Calculated properties

r²SCAN gives LaZnSbO (space group P4/nmm) (temperature: 300) a r2SCAN phonon thermal conductivity κ_ph in the direction of best heat conduction at 300 K of 4.75 W m-1 K-1, a directionally averaged lattice thermal conductivity κ_l at 300 K for a monoisotopic composition (Peierls–Boltzmann equation, r2SCAN) of 3.66 W m-1 K-1, a four-phonon scattering rate of heat-carrying phonons normalized to their total rate at 300 K (Boltzmann equation, r2SCAN functional) of 13.3 %, a r2SCAN BTE mean free path Λ_50 at 50% thermal conductivity accumulation at 300 K of 14.8 nm, a BTE-calculated LTC along the a axis at 300 K using r2SCAN of 4.75 W m-1 K-1 and a b-axis lattice thermal conductivity at 300 K from the Boltzmann transport equation with r2SCAN of 4.75 W m-1 K-1.